compound; symmetry; functional; result
LiFe2Rh3O8; R3m; r2SCAN+U; "cell volume (hexagonal axes) 453.6 Å³; number of formula units Z 3; volume per atom 10.80 Å³"
PbZn2Se2Te; P3m1; HSE06 hybrid DFT; volume of the unit cell (12 atoms) 355.0 Å³
LaCuGa3; I4mm; r2SCAN meta-GGA; "conventional cell volume 190.6 Å³; number of atoms in the cell 10"
Sr2NbTiO6; P4/mmm; PET-OMAD-S (machine-learned potential); "cell volume V 124.2 Å³; number of atoms in the cell 10; volume per atom 12.42 Å³"
Au3Cu; Pmmn; DFT (PBEsol); "unit-cell volume 125.9 Å³; number of atoms in the cell 8"
ZrNbCN; P4/mmm; r2SCAN meta-GGA; "unit cell volume 46.81 Å³; number of atoms in the cell 4"
Mg3Ru; P63/mmc; HSE06 hybrid DFT; "conventional cell volume 138.5 Å³; number of formula units Z 2"
RaAs2O6; P-31m; r2SCAN+D3(BJ); "unit-cell volume 125.3 Å³; number of formula units Z 1"
AuCu2Al3; P4/mmm; DFT (PBEsol); "cell volume V (6 atoms) 84.87 Å³; volume per atom 14.15 Å³"
Pb3SeTe2; P-3m1; PET-OMAD-S (machine-learned potential); conventional cell volume (6 atoms) 190.4 Å³
Rb2BeO2; I4/mmm; SCAN; "cell volume 207.2 Å³; number of atoms in the cell 10"
EuIn2Al2; Imm2; DFT (PBE); unit-cell volume (Z = 2) 249.3 Å³
AlB3As4; P-6m2; DFT-LDA; "unit cell volume 161.7 Å³; number of formula units Z 1"
Mg3Al4As6S8Cl2; P-3m1; r2SCAN+rVV10; "unit cell volume (Z = 1) 513.4 Å³; volume per atom 22.32 Å³"
RbHg2In4; I4/mmm; r2SCAN+rVV10; "cell volume 389.5 Å³; number of atoms in the cell 14; volume per atom 27.82 Å³"
Nb3Cu; Cmmm; r2SCAN meta-GGA; "unit cell volume (8 atoms) 131.8 Å³; volume per atom 16.47 Å³"